PBEsol run on HfO6SbSc (P312) finished: unit cell volume = 108.6 Å³, number of formula units Z = 1, volume per atom = 12.07 Å³
r2SCAN run on Co3Hf2NiSi4 (P-4m2) (remark: doubtful) finished: unit cell volume = 132.0 Å³, number of atoms in the cell = 10
PBEsol run on HgSeTeZn (R3m) finished: unit cell volume (hexagonal axes) = 340.2 Å³, number of formula units Z = 3
r2SCAN run on double perovskite La2LiO6Sb finished: unit cell volume = 257.4 Å³, number of atoms in the cell = 20
PBE run on PtRb2S2 (Immm) finished: unit cell volume = 272.5 Å³, number of formula units Z = 2
r2SCAN run on CaO3W (R-3c) finished: unit cell volume (hexagonal axes) = 356.4 Å³, number of formula units Z = 6
r²SCANh run on B3 magnesium sulfide finished: unit cell volume = 181.1 Å³, number of atoms in the cell = 8
SevenNet-l3i5 (machine-learned potential) run on Al2N2OSZn2 (Pm) finished: unit cell volume = 106.2 Å³, number of formula units Z = 1